Calculated properties

| Crystal | Symmetry | System | Method | Result |
|---|---|---|---|---|
| thallium lanthanum neptunium selenide Tl2LaNpSe4 | P2/m | - | r2SCAN+rVV10 | main component V_zz of the EFG tensor at La 3.96 ×10²¹ V/m²; electric field gradient asymmetry η at the lanthanum nucleus 0.26; La quadrupolar coupling magnitude 19.7 MHz; highest NQR transition frequency for La 4.20 MHz |
| Ba2VN3 | Cmce | at 300 K | r²SCAN | intragrain lattice thermal conductivity along a for a grain size of 100 nm 2.6 W/(m·K); κ_L ∥ b (within one 100 nm grain) 1.1 W/(m·K); phonon thermal conductivity in the c direction inside one 100 nm grain 1.6 W/(m·K) |